Crystal  Space group  System  Method  Surface semi-local DFT electron affinity (EA) [eV]  Surface semi-local DFT ionization potential (IP) [eV]
zircon-type LuO4P  -  (100) surface plane  r²SCAN+rVV10  1.30  8.17
O3PbZr  Amm2  (100) surface plane  r²SCAN+rVV10  2.19  5.25
O4Sc2Sr  Cmcm  (130) surface plane  r²SCAN+rVV10  1.56  4.84
ordered Mg0.2Hg0.8Te  I-4m2  (001) surface plane  r²SCAN+rVV10  4.69  4.89